Calculated properties

With r²SCAN+U shifted to the HSE06 gap, we obtain for rhombohedral V2ZrCeO6 (space group R3) a refractive index at 589 nm (E ⊥ c) of 2.51 and a refractive index n in the crystallographic c direction at λ = 589 nm of 1.94.